PBEsol run on YCdInO₄ (space group R3m) finished: conduction-band effective mass = 0.20 m_0
r²SCAN run on V₂PdPt₉ (space group P4/mmm) finished: V 3d PDOS at EF (states/eV/V atom) = 1.19, Pd 4d PDOS at EF (states/eV/Pd atom) = 0.67, Pt 5d PDOS at EF (states/eV/Pt atom) = 0.84
r2SCAN+rVV10 run on LiPdCl4 (space group P-1) finished: hole density-of-states effective mass = 12 m_0, effective valence band density of states (300 K) = 1e+21 cm^-3, E(VB) − E(VB−1) in the spin channel of the valence-band maximum = 0.01 eV
HSE06 run on LaInS₃ (space group Pnma), substitutional Ho on the La site (remark: 4f levels left out) finished: (0/+2) charge transition level above the VBM = 0.73 eV, (0/+2) charge transition level below the CBM = 1.06 eV